Calculated properties

1. Cs₃NbO₄ (Imm2): DFT (PBEsol) me* 0.53 mₑ